Computed values

1. TiCaBr5 (space group C2/c): DFT-r2SCAN average distance from the Br site to its first coordination shell 2.580 Å